* MgMn2Pd5 [I4/mmm, No. 139]: DFT (r2SCAN) permittivity at 633 nm (ε1) -5.6, permittivity at 633 nm (ε2) 30
* GeAsP [C2, No. 5]: hybrid DFT (HSE06) computed least direct gap 2.38 eV, computed band gap with spin-orbit coupling 2.11 eV
* WMo3Te4S4 [P-6m2, No. 187], T/K = 300: r2SCAN+rVV10 (remark: metallic, and in good metals electrons carry most of the heat; the lattice part leaves out scattering by electrons, so may be too high) lattice thermal conductivity 35 W/(m K), isotopically pure lattice thermal conductivity 41 W/(m K), lattice thermal conductivity in 100 nm grains 15 W/(m K), lattice thermal diffusivity 20 mm²/s, isochoric heat capacity 1.74 MJ/(m³ K), heat capacity weighted anharmonic linewidth percent of frequency 0.35
* rock-salt aluminum nitride, ε_biax = -3% in the (110) plane, all other strains zero: SG4 energy relative to the unstrained cell 35.68 meV/atom, mean in-plane stress, positive in tension -24.46 GPa
* Ti2GaN [R-3m, No. 166]: DFT (r2SCAN) volume 12.9 Å³/atom
* Zn5S2SeTe2 [Cm, No. 8], (001)-plane biaxial strain: +2%: DFT-PBEsol lowest optical phonon at the zone centre (negative if imaginary) 50.83 cm⁻¹
* Tl2PuSe3 [C2/m, No. 12]: r2SCAN+rVV10 energy above hull 15 meV/atom, cohesive energy 3.80 eV/atom, density 8.26 g/cm³, formation energy with spin-orbit coupling -1.012 eV/atom
* Rb2In3 [I4/mmm, No. 139]: PBEsol+D3(BJ) (remark: doubtful: it includes the strain energy of another functional's geometry) formation energy -0.13 eV/atom
* Cd2Si2AsP3 [C2, No. 5], P-on-Si antisite defect, at the defect's most favorable μ limit: r2SCAN with HSE06 band edges formation energy with Fermi level at valence band top (charge +1) 0.13 eV, formation energy with Fermi level at valence band top (charge -1) 3.40 eV, formation energy with Fermi level at valence band top (charge -2) 5.57 eV, formation energy with Fermi level at valence band top (charge -3) 8.02 eV
* AgMgPt2O6 [Cmmm, No. 65]: hybrid DFT (HSE06) computed least direct gap 1.78 eV, computed band gap with spin-orbit coupling 1.71 eV
* BeCN2 [I-42d, No. 122], (001)-plane biaxial strain: +0.75%: PET-MAD-S 1.6 (machine-learned potential) volume 9.6 Å³/atom
* AgCuSnTe3 [P2_1/m, No. 11]: hybrid DFT (HSE06) (remark: doubtful: it includes the strain energy of another functional's geometry) formation energy -0.09 eV/atom
* Ca4BiSbO [I4mm]: r2SCAN and r2SCAN+rVV10 (remark: signs depend on the cell's orientation) Pockels coefficient (r13) 2.39 pm/V, Pockels coefficient (r33) 0.90 pm/V, Pockels coefficient (r51) 0.41 pm/V
* Hf2CBi [R-3m, No. 166]: DFT (r2SCAN) volume 18.4 Å³/atom
* LaMn2Ir3 [P6/mmm, No. 191]: DFT (r2SCAN) log moment slope with log volume 0.79, hydrostatic bulk modulus 166 GPa
* Ba4Bi3SbO12 [C2/m, No. 12]: r2SCAN+SOC (remark: The undoped crystal's own electrons and holes change the coefficient by 10 μV/K or more up to 10¹⁸ per cm³ at 900 K, and the second set's often at heavier doping and lower temperature too. Those values hang on the gap, and on giving electrons and holes the same relaxation time. r2SCAN usually makes a gap too narrow. HSE06 gives these bands a gap of 1.33 eV) undoped Seebeck coefficient (600 K) -80 μV/K, undoped Seebeck coefficient (900 K) -1 μV/K
* Ag2CdGeTeS3(001) slab [Cm, No. 8]: r2SCAN+rVV10 surface energy 0.42 J/m2
* ScGeSe3 [Cmc2_1, No. 36]: r2SCAN+rVV10 exfoliation energy 17.3 meV/Å², exfoliation energy 44 meV/atom, exfoliation energy from a better stacking 18.3 meV/Å², layer states at Fermi level 0.22 per eV per atom, layer work function 5.76 eV
* LiAg2InCl6 [R3, No. 146]: hybrid DFT (HSE06) computed least direct gap 3.59 eV, computed band gap with spin-orbit coupling 3.51 eV
* Sc2Zn3In3 [P-6m2]: DFT (r2SCAN) plasma frequency 4.32 eV, rms Fermi velocity 6.03 ×10⁵ m/s, resistivity times mean free path 17.0 ×10⁻¹⁶ Ω m², lowest plasma frequency 4.22 eV, highest plasma frequency 4.37 eV, resistivity times mean free path along best axis 15.8 ×10⁻¹⁶ Ω m²
* titanium diselenide (TiSe2) [R-3m, No. 166]: rev-vdW-DF2 density of states within about 0.2 eV of the Fermi level 0.327 states/eV per atom
* Ta2Nb5Co6(10-11) slab [R-3m, No. 166], 12.6 Å thick layer: DFT (r2SCAN) mean distance to the nearest neighbour 2.500 Å, distance between the film's outermost nuclei 11.84 Å, shortest distance between two atoms 2.364 Å
* La3TaO7 [P-1, No. 2]: GW (G0W0 from r2SCAN) computed band gap 5.73 eV [observed: La3TaO7 (orthorhombic weberite, Cmcm): band gap 4.6 eV]
* Mg2STe [P3m1, No. 156], uniaxial strain ε = -3% along [0001]: DFT (LDA) energy relative to the unstrained cell 3.501 meV/atom, uniaxial stress, positive in tension -1.310 GPa
* Hf3Si2 on top of diamond (110): r2SCAN with HSE06 band edges (remark: this method failed its lab check) electron barrier 4.15 eV, hole barrier 1.15 eV
* La3ZnAl2 [P4/mmm]: DFT (r2SCAN) permittivity at 633 nm (ε1) -1.6, permittivity at 633 nm (ε2) 22
* Li2UNp2S6 [C2/m, No. 12]: DFT (r2SCAN) energy above hull 52 meV/atom, cohesive energy 5.06 eV/atom, density 5.85 g/cm³, formation energy with spin-orbit coupling -1.839 eV/atom
* Lu on top of InAlAs2 (001): r2SCAN with HSE06 band edges (remark: this method failed a lab check: a barrier's change between two contacts on one III–V crystal; this method failed a lab check: a barrier's change between two nitrides or other such compounds on Si or Ge) electron barrier -0.01 eV, hole barrier 1.37 eV
* TiCo6Ga5 [Cmmm]: DFT (r2SCAN) formation energy -0.29 eV/atom
* IBrCl2 [P-1, No. 2], under an applied pressure of 8 GPa: r2SCAN+D3(BJ) lowest optical phonon at the zone centre (negative if imaginary) 60.67 cm⁻¹
* Mn4SiO10 [P-42_1m, No. 113]: r2SCAN+U volume 8.9 Å³/atom
* NaCl-type strontium selenide, at the r2SCAN+rVV10 geometry: r2SCAN+rVV10 with independent particles and HSE06's gap, where absorption reaches 1 per μm (remark: by direct transitions alone, 0.64 eV above the indirect gap) computed optical gap 3.71 eV [observed: optical gap 3.73 eV (NaCl type, 300 K, absorption edge)]